AsRhSb [P2₁/c, No. 14] was studied in r2SCAN, where its elastic constant (C46) equals -24.7 GPa.
Sc₂Pt₃Cu₂ intermetallic [C2/m, No. 12] was studied in r2SCAN, where its elastic constant (C44) equals 22.0 GPa, its elastic constant (C55) equals 38.2 GPa, its elastic constant (C66) equals 26.2 GPa, its elastic constant (C15) equals -1.2 GPa, its elastic constant (C25) equals 40.6 GPa and its elastic constant (C35) equals 7.1 GPa.
Sr₂Ag₃Zn₄Ga intermetallic [P-4m2, No. 115] was studied in r2SCAN, where its elastic constant (C11) equals 86.1 GPa, its elastic constant (C12) equals 32.0 GPa, its elastic constant (C13) equals 53.2 GPa, its elastic constant (C33) equals 76.9 GPa, its elastic constant (C44) equals 18.1 GPa and its elastic constant (C66) equals 7.5 GPa.
Within r2SCAN, Hf₃V₂Ga₆ intermetallic [Pmmn, No. 59] is found to have an elastic constant (C44) of 71.7 GPa, an elastic constant (C55) of 90.2 GPa and an elastic constant (C66) of 88.6 GPa.
iron nickel phosphide (FeNiP₄) [P2/m, No. 10] was studied in r2SCAN, where its elastic constant (C44) equals 99.6 GPa, its elastic constant (C55) equals 170 GPa, its elastic constant (C66) equals 175 GPa, its elastic constant (C15) equals 1.2 GPa, its elastic constant (C25) equals 9.0 GPa and its elastic constant (C35) equals -3.1 GPa.
strontium lanthanum iridium oxide (Sr₂LaIrO₆) [R-3, No. 148] was studied in r2SCAN, where its elastic constant (C11) equals 215 GPa, its elastic constant (C12) equals 112 GPa, its elastic constant (C13) equals 88.9 GPa, its elastic constant (C33) equals 171 GPa, its elastic constant (C44) equals 38.0 GPa and its elastic constant (C14) equals -23.8 GPa.
LaAg₅Al₇ intermetallic [Imm2, No. 44] was studied in r2SCAN, where its elastic constant (C44) equals 51.2 GPa, its elastic constant (C55) equals 56.3 GPa and its elastic constant (C66) equals 55.0 GPa.
BBaS₃ [P1, No. 1] was studied in r²SCAN+rVV10, where its elastic constant (C24) equals 0.5 GPa, its elastic constant (C25) equals -3.9 GPa, its elastic constant (C26) equals 8.3 GPa, its elastic constant (C34) equals -1.1 GPa, its elastic constant (C35) equals -5.7 GPa and its elastic constant (C36) equals 2.5 GPa.
Within r2SCAN, NbFeCoIr intermetallic [Pmmm, No. 47] is found to have an elastic constant (C44) of 137 GPa, an elastic constant (C55) of 130 GPa and an elastic constant (C66) of 141 GPa.
Within r2SCAN, Y₅ZrRh₆ intermetallic [Immm, No. 71] is found to have an elastic constant (C44) of 37.6 GPa, an elastic constant (C55) of 28.4 GPa and an elastic constant (C66) of 38.2 GPa.
Within r²SCAN+rVV10, Bi4Se3S3 [Pmc21] is found to have an elastic constant (C11) of 86.0 GPa, an elastic constant (C12) of 29.8 GPa, an elastic constant (C13) of 23.7 GPa, an elastic constant (C22) of 66.7 GPa, an elastic constant (C23) of 20.7 GPa and an elastic constant (C33) of 40.9 GPa.
B₃LaO₁₀Sr₄ [Cm, No. 8] was studied in r2SCAN, where its elastic constant (C46) equals 4.9 GPa.
Within r2SCAN, La4InGe3 [Pmm2] is found to have an elastic constant (C44) of 33.9 GPa, an elastic constant (C55) of 25.6 GPa and an elastic constant (C66) of 64.1 GPa.
strontium platinum oxide (Sr₂Pt₃O₉) [I23, No. 197] was studied in r2SCAN, where its elastic constant (C11) equals 163 GPa, its elastic constant (C12) equals 26.0 GPa and its elastic constant (C44) equals 31.3 GPa.
zinc aluminum sulfide (ZnAl₂S₄) [I-4, No. 82] was studied in r2SCAN, where its elastic constant (C16) equals 1.0 GPa.
bismuth copper sulfide (Bi₅CuS₈) [C2, No. 5] was studied in r2SCAN, where its elastic constant (C11) equals 73.5 GPa, its elastic constant (C12) equals 36.2 GPa, its elastic constant (C13) equals 33.5 GPa, its elastic constant (C22) equals 85.0 GPa, its elastic constant (C23) equals 21.6 GPa and its elastic constant (C33) equals 65.3 GPa.
ZrSeS [P21/m] was studied in r²SCAN+rVV10, where its elastic constant (C11) equals 128 GPa, its elastic constant (C12) equals 26.1 GPa, its elastic constant (C13) equals 8.8 GPa, its elastic constant (C22) equals 128 GPa, its elastic constant (C23) equals 7.9 GPa and its elastic constant (C33) equals 34.5 GPa.
GeHgSe [Pmn2₁, No. 31] was studied in r²SCAN+rVV10 (remark: elastically unstable), where its elastic constant (C44) equals 6.0 GPa, its elastic constant (C55) equals 14.3 GPa and its elastic constant (C66) equals -1.1 GPa.
Within r²SCAN+rVV10, SrBiAuTe3 [P21/m] is found to have an elastic constant (C46) of -0.3 GPa.
Within r²SCAN+rVV10, Bi₂La₄N₂P [C2/m, No. 12] is found to have an elastic constant (C46) of -2.4 GPa.
Within r²SCAN+rVV10 and r²SCAN, barium bismuth indium selenide (Ba₂BiInSe₅) [Cmc2₁, No. 36] is found to have an elastic constant (C11) of 82.8 GPa, an elastic constant (C12) of 25.3 GPa, an elastic constant (C13) of 35.1 GPa, an elastic constant (C22) of 56.5 GPa, an elastic constant (C23) of 29.1 GPa and an elastic constant (C33) of 55.5 GPa.
zirconium silver arsenide (Zr₆AgAs₂) [P-62m, No. 189] was studied in r2SCAN, where its elastic constant (C11) equals 211 GPa, its elastic constant (C12) equals 90.4 GPa, its elastic constant (C13) equals 87.4 GPa, its elastic constant (C33) equals 176 GPa and its elastic constant (C44) equals 74.0 GPa.
Within r²SCAN+U, strontium indium tungsten oxide (Sr₂InWO₆) [P2₁/c, No. 14] is found to have an elastic constant (C44) of 67.2 GPa, an elastic constant (C55) of 74.0 GPa, an elastic constant (C66) of 77.9 GPa, an elastic constant (C15) of -2.4 GPa, an elastic constant (C25) of 2.6 GPa and an elastic constant (C35) of 4.5 GPa.
titanium vanadium carbide (Ti₅VC₃) [C2/m, No. 12] was studied in r2SCAN, where its elastic constant (C44) equals 99.6 GPa, its elastic constant (C55) equals 147 GPa, its elastic constant (C66) equals 98.4 GPa, its elastic constant (C15) equals -4.0 GPa, its elastic constant (C25) equals 14.5 GPa and its elastic constant (C35) equals 2.5 GPa.